{"formula": "NbTa2Te6", "sg": "C2/m", "xc": "r²SCAN+rVV10", "tellurium 5p occupation number per atom": 4.2, "tellurium 5p band centre (filled states only, Fermi level at zero) [eV]": -3.11}
{"formula": "Au2Ba3", "sg": "R-3c", "xc": "DFT-r2SCAN", "barium 5p occupation number per atom": 6.0, "barium 5p band centre (filled states only, Fermi level at zero) [eV]": -14.50, "gold 5d occupation number per atom": 9.9, "gold 5d band centre (filled states only, Fermi level at zero) [eV]": -4.77}